Formula, Space group, Functional, Result
K2IrTa3O12, R-3m, DFT (r2SCAN), occupation n_2p per O atom 4.9; O 2p-band center vs. EF (occupied states) -2.83 eV
Ir, -, DFT (r2SCAN), Re εr at 633 nm wavelength -21; Im(ε) at 633 nm 36